Simulation summary

tetragonal Sr4Bi2O (I4mm, no. 107); r2SCAN+rVV10; theoretical density: 5.95 g/cm³; energy above the lowest-energy combination of other phases: -72 meV/atom; cohesive energy: 3.97 eV atom⁻¹
glassy Al0.25Si0.125O0.625, point defect As_Al; HSE06 (remark: this method missed its lab check; a learned potential made the glass; HSE06 spreads holes too much in silica; often inside a band); standard deviation over sites of the vertical charge transition level above the VBM, charge +1 to +2: 0.62 eV
monoclinic ordered Ca3BiAs0.5P0.5 (P21/c, no. 14), point defect Co_Ca, crystallographic site 4e, x/a = 0.14, y/b = 0.04, z/c = 0.25; r2SCAN+rVV10 with HSE06 band edges; unpaired-electron count n_unp at a net charge of +2: 1; unpaired-electron count n_unp at a net charge of 0: 3; unpaired-electron count n_unp at a net charge of -1: 2
cubic Ba2MnReO6 (Fm-3m, no. 225); r2SCAN+U; ratio of absorption cross-section to particle volume for a small sphere suspended in water at wavelengths of 400 to 700 nm: 0.88 μm²/μm³; ratio of absorption cross-section to particle volume for a small sphere suspended in water at wavelengths of 700 to 1350 nm: 0.93 μm²/μm³
rhombohedral Ba3CaPdO6 (R-3c, no. 167); r²SCAN; r2SCAN gap without SOC: 2.18 eV
trigonal Hg5MgSe2Te4 (P3m1, no. 156); M05; calculated electronic band gap: 1.0 eV
hexagonal Cs6ScS4 (P63mc, no. 186); r2SCAN+rVV10; ηQ(Sc): 0.00
tetragonal PbTiO3 (P4mm, no. 99), under biaxial strain of +3% in the (100) plane; PBEsol; lowest zone-centre optic mode frequency (negative when imaginary): 90.95 cm-1; mean κ_lat (T = 300 K): 3.873 W/m-K; in-plane (⊥ c) lattice thermal conductivity at 300 K: 4.572 W/m-K; c-axis component of the lattice thermal conductivity tensor at 300 K: 2.476 W/m-K; isotropic average of the lattice thermal conductivity tensor at 300 K in the absence of isotopic disorder: 3.881 W/m-K; vs lab value: unstrained PbTiO3 (P4mm): thermal conductivity = 2 W/(m K) (single crystal)